First-principles data

formula	space group	method	result
W17O47	P2/m	r2SCANh	cell volume V 853.1 Å³; number of atoms in the cell 64
Cd3HgZn2Te3Se3	Cm	Stillinger-Weber (force field)	cell volume V (24 atoms) 694.2 Å³
Mg2AgGaSe4	I-42m	HSE	cell volume V (16 atoms) 412.2 Å³; volume per atom 25.76 Å³
Rb3LaF6	R3	r²SCAN	cell volume V (hexagonal axes) 690.9 Å³; number of formula units Z 3
Ga3ScAl2N6	P31m	LDA	cell volume V (12 atoms) 133.6 Å³
TiMo	Cmmm	LDA	cell volume V (4 atoms) 59.84 Å³
Cr2N	P-31m	AM05	cell volume V (Z = 3) 83.70 Å³; volume per atom 9.300 Å³
Hf16Ta4TlC16Sb8	C2/m	r2SCAN+rVV10	cell volume V 1534 Å³; number of atoms in the cell 90
Mg2Pd3Sn	P-3m1	PET-OMat-S (machine-learned potential)	cell volume V 101.3 Å³; number of formula units Z 1; volume per atom 16.88 Å³
Ga3AlN4	P-43m	PET-MAD-S 1.6+D3(BJ) (machine-learned potential)	cell volume V 88.27 Å³; number of formula units Z 1
MgHgZnS3	P3m1	LDA	cell volume V (6 atoms) 129.4 Å³; volume per atom 21.57 Å³
CsCuO	Cmcm	GGA-PBEsol	cell volume V 305.4 Å³; number of formula units Z 4
MgZnGa2Al2O8	Imm2	vdW-DF-cx	cell volume V 285.7 Å³; number of atoms in the cell 28
Ti3Zn2In2	Cmmm	r²SCAN	cell volume V (Z = 2) 249.8 Å³
ZrMoN	P4/nmm	r²SCAN	cell volume V (Z = 2) 80.88 Å³; volume per atom 13.48 Å³
C14H12N2S4	P21/c	r2SCAN+rVV10	cell volume V 707.8 Å³; number of formula units Z 2